Calculated properties

Compound & Space group & Theory & Result \\
\hline
tetragonal AgCu$_{8}$ & #139 & HSE06 & unit cell volume (Z = 2) 228.0 Å³ \\
orthorhombic LiO$_{2}$Cl & #63 & MACE-MPA-0+D3(BJ) (machine-learned potential) & unit cell volume (Z = 4) 218.2 Å³ \\
cubic ordered Mg$_{2}$Si$_{0.25}$Ge$_{0.75}$ & #221 & PBEsol & unit cell volume (12 atoms) 256.0 Å³ \\
chalcopyrite AuInTe$_{2}$ & - & HSE06 & unit cell volume (16 atoms) 530.7 Å³; volume per atom 33.17 Å³ \\
tetragonal AgPdAu$_{6}$ & #139 & HSEsol & unit cell volume (16 atoms) 265.5 Å³; volume per atom 16.59 Å³ \\
cubic Mg$_{3}$ZnSe$_{4}$ & #215 & PBEsol+D3 & unit cell volume 195.6 Å³; number of formula units Z 1 \\
orthorhombic ZrCu$_{2}$Ga$_{3}$ & #65 & r2SCAN & unit cell volume 182.4 Å³; number of atoms in the cell 12 \\
monoclinic Zr$_{8}$C$_{2}$N$_{3}$ & #12 & r2SCAN & unit cell volume (Z = 2) 398.1 Å³ \\
tetragonal tungstia & #129 & LDA & unit cell volume (8 atoms) 109.1 Å³; volume per atom 13.64 Å³ \\
tetragonal AgGaAl$_{2}$Sb$_{2}$Te$_{2}$ & #115 & r2SCAN+rVV10 & unit cell volume (Z = 1) 236.6 Å³ \\
monoclinic Ru$_{2}$PtCoSi$_{4}$ & #6 & MACE-MPA-0 (machine-learned potential) & unit cell volume (8 atoms) 109.7 Å³ \\
monoclinic RbBa$_{2}$P$_{5}$O$_{15}$ & #7 & LDA & unit cell volume 654.6 Å³; number of atoms in the cell 46 \\
tetragonal Ir$_{5}$Ni & #123 & HISS & unit cell volume (Z = 1) 79.54 Å³; volume per atom 13.26 Å³ \\
tetragonal AuCuSn & #139 & LDA & unit cell volume (Z = 4) 207.3 Å³ \\
YbF2 & P-62m & r2SCAN & unit cell volume 114.9 Å³; number of atoms in the cell 9 \\
rhombohedral Er$_{2}$MgNi$_{2}$ & #148 & r2SCAN & unit cell volume (hexagonal axes) 880.2 Å³; number of atoms in the cell 45 \\